DFT results

When ZrGa2Al (I4/mmm) is calculated with r2SCAN meta-GGA, the D_calc is 6.30 g/cm³, the E_coh is 4.24 eV/atom and the N(EF) is 0.241 per eV per atom.
When orthorhombic CsKSr2F6 (cesium potassium strontium fluoride) (Pmc21, #26) is calculated with r2SCAN meta-GGA, the D_calc is 3.79 g/cm³, the decomposition energy (negative if stable) is 49 meV per atom and the E_coh is 4.69 eV/atom.
We ran r2SCAN meta-GGA on tetragonal SiCO4 (I-4, #82) and found that its D_calc is 2.78 g/cm³, its decomposition energy (negative if stable) is 240 meV per atom and its E_coh is 5.89 eV/atom.
When rhombohedral AgSbTe2 (R-3m, #166) is calculated with r²SCAN+rVV10, the D_calc is 7.24 g/cm³, the decomposition energy (negative if stable) is 11 meV per atom, the E_coh is 2.84 eV/atom and the N(EF) is 0.25 per eV per atom. Experimentally, AgSbTe2 (Fm-3m) has a density of 7.12 g/cm³ (X-ray density).
We ran r²SCAN+U on tetragonal KSrCo2O4 (potassium strontium cobalt oxide) (I-4, #82) and found that its D_calc is 4.37 g/cm³ and its decomposition energy (negative if stable) is 59 meV per atom.
We ran DFT (PBEsol) on tetragonal TiRuNiAl intermetallic (P4mm, #99) and found that its D_calc is 7.415 g/cm³, its average distance from each atom to its closest neighbor is 2.554 Å, its unit-cell edge length a is 3.038 Å, its unit-cell edge length c is 5.692 Å and its avg. NN distance at the Ti site (14 neighbors) is 2.747 Å.
When tetragonal Cs2InF5 (cesium indium fluoride) (P4/mmm, #123) is calculated with r2SCAN meta-GGA, the D_calc is 4.19 g/cm³, the decomposition energy (negative if stable) is 19 meV per atom and the E_coh is 3.99 eV/atom.
We ran DFT (PBE) on orthorhombic Hf2NiCu intermetallic (Amm2, #38) and found that its D_calc is 11.84 g/cm³, its decomposition energy (negative if stable) is 42 meV per atom, its E_coh is 5.57 eV/atom and its N(EF) is 1.02 per eV per atom.
We ran r2SCAN meta-GGA on monoclinic TlCuMnF6 (thallium copper manganese fluoride) (C2/c, #15) and found that its D_calc is 5.29 g/cm³, its decomposition energy (negative if stable) is 22 meV per atom and its E_coh is 3.94 eV/atom.
We ran r2SCAN meta-GGA on CaAlSi (P-6m2) and found that its D_calc is 2.36 g/cm³, its decomposition energy (negative if stable) is 5 meV per atom, its E_coh is 3.89 eV/atom and its N(EF) is 0.36 per eV per atom.
When tetragonal Ti2CuHg intermetallic (P4mm, #99) is calculated with r2SCAN meta-GGA, the D_calc is 9.09 g/cm³, the decomposition energy (negative if stable) is 51 meV per atom, the E_coh is 3.51 eV/atom and the N(EF) is 0.27 per eV per atom.
When tetragonal Pb2CrTiO6 (lead chromium titanium oxide) (I4mm, #107) is calculated with r2SCAN meta-GGA, the D_calc is 7.87 g/cm³, the decomposition energy (negative if stable) is 67 meV per atom and the E_coh is 5.22 eV/atom.